Crystal  Functional  Remark  Result
cubic LaMg (100) on a trigonal ThCu2P2 (0001) substrate  r2SCAN+rVV10  this method failed a lab check: work of separation  ideal work of separation (W_sep) 2.08 J/m²
monoclinic Al2O3 (100) on a tetragonal CuGaTe2 (103) substrate  r2SCAN+rVV10  -  ideal work of separation (W_sep) 0.308 J/m²; shortest interatomic distance across the interface 2.03 Å; interfacial dipole shift -0.341 eV
Pmmn Cu3Al(100) on Im-3m W(110)  r2SCAN+rVV10  -  ideal work of separation (W_sep) 4.19 J/m²; shortest interatomic distance across the interface 2.49 Å; interfacial contact potential -0.10 eV
cubic CoSi2 (111) on an α-Ta (110) substrate  r2SCAN+rVV10  -  ideal work of separation (W_sep) 4.35 J/m²; shortest interatomic distance across the interface 2.45 Å; interfacial contact potential 0.252 eV
cubic SrF2 (110) on a tetragonal LaCuOSe (100) substrate, coincidence cell 2  r2SCAN+rVV10  -  ideal work of separation (W_sep) 0.859 J/m²; shortest interatomic distance across the interface 2.44 Å; interfacial dipole shift -0.680 eV
hexagonal Sr (10-11) on an orthorhombic NiGe (001) substrate, coincidence cell 2  r2SCAN+rVV10  -  ideal work of separation (W_sep) 1.95 J/m²; shortest interatomic distance across the interface 2.82 Å; interfacial contact potential -1.99 eV
monoclinic Gd3BiO3 (100) on a cubic NaCl (100) substrate  r2SCAN+rVV10  -  ideal work of separation (W_sep) 0.454 J/m²; shortest interatomic distance across the interface 2.34 Å; interfacial dipole shift 1.11 eV
tetragonal MgF2 (100) on a trigonal PtS2 (0001) substrate  r2SCAN+rVV10  -  ideal work of separation (W_sep) 0.248 J/m²; shortest interatomic distance across the interface 2.97 Å; interfacial dipole shift 0.183 eV
L12 NbIr3 (100) on a tetragonal FePd (100) substrate, coincidence cell 4  r2SCAN+rVV10  -  ideal work of separation (W_sep) 4.28 J/m²; shortest interatomic distance across the interface 2.35 Å; interfacial contact potential 1.12 eV
cubic Si (110) on a rhombohedral AgInO2 (01-12) substrate  r2SCAN+rVV10  -  ideal work of separation (W_sep) 2.39 J/m²; shortest interatomic distance across the interface 1.62 Å; interfacial dipole shift 0.780 eV
hexagonal LaCu2 (0001) on a rhombohedral GeSb2Te4 (0001) substrate  r2SCAN+rVV10  this method failed a lab check: work of separation  ideal work of separation (W_sep) 1.60 J/m²
rhombohedral AlF3 (10-14) on a cubic AlP (110) substrate  r2SCAN+rVV10  -  ideal work of separation (W_sep) 1.00 J/m²; shortest interatomic distance across the interface 1.85 Å; interfacial dipole shift 0.98 eV
B1 NaI (100) on a half-Heusler YPtSb (100) substrate, coincidence cell 2  r2SCAN+rVV10  -  ideal work of separation (W_sep) 0.808 J/m²; shortest interatomic distance across the interface 3.08 Å; interfacial dipole shift -1.23 eV
fcc Pd (111) on a monoclinic Bi2O3 (010) substrate, coincidence cell 3  r2SCAN+rVV10  this method failed a lab check: work of separation  ideal work of separation (W_sep) 1.09 J/m²
orthorhombic YAlO3 (001) on a cubic ZnS (110) substrate  r2SCAN+rVV10  -  ideal work of separation (W_sep) 1.44 J/m²; shortest interatomic distance across the interface 1.97 Å; interfacial dipole shift -1.28 eV
F-43m AlP(110) on F-43m ZnTe(110)  r2SCAN+rVV10  -  ideal work of separation (W_sep) 0.420 J/m²; shortest interatomic distance across the interface 2.33 Å; interfacial dipole shift 0.115 eV
cubic Rb2Se (111) on a hexagonal Sc2O2S (0001) substrate  r2SCAN+rVV10  -  ideal work of separation (W_sep) 0.204 J/m²; shortest interatomic distance across the interface 3.10 Å; interfacial dipole shift -0.514 eV
cubic Fe4N (110) on an orthorhombic Cu2SnTe3 (010) substrate  r2SCAN+rVV10  -  ideal work of separation (W_sep) 1.92 J/m²; shortest interatomic distance across the interface 2.50 Å; interfacial contact potential -0.637 eV
monoclinic BiVO4 (010) on a cubic Bi4Si3O12 (100) substrate  r2SCAN+rVV10  -  ideal work of separation (W_sep) 0.698 J/m²; shortest interatomic distance across the interface 1.87 Å; interfacial dipole shift 0.741 eV
CuAu(101) on B-ended ScB2(0001) (aluminium diboride structure)  r2SCAN+rVV10  -  separation work 3.35 J/m²; work of adhesion (limited to the metal's work of cohesion) 2.81 J/m²; contact angle θ 0 °; vertical distance across the interface 1.89 Å
tetragonal PtS (100) on a rhombohedral Sb2TeSe2 (0001) substrate  r2SCAN+rVV10  -  ideal work of separation (W_sep) 1.01 J/m²; shortest interatomic distance across the interface 2.66 Å
NiAl(110) on Sr-ended SrHfO3(010) (orthorhombic perovskite structure)  r2SCAN+rVV10  this method failed a lab check: a work of adhesion's change between two substrates  separation work 1.07 J/m²; work of adhesion (limited to the metal's work of cohesion) 1.07 J/m²; contact angle θ 118 °
Cmcm TaB(010) on Pmc21 InGaN2(010) [wurtzite (10-10)]  r2SCAN+rVV10  this method failed a lab check: work of separation  ideal work of separation (W_sep) 3.68 J/m²
tetragonal BaTiO3 (100) on a monoclinic BiS2 (10-1) substrate  r2SCAN+rVV10  -  ideal work of separation (W_sep) 0.90 J/m²; shortest interatomic distance across the interface 2.24 Å; interfacial dipole shift -0.69 eV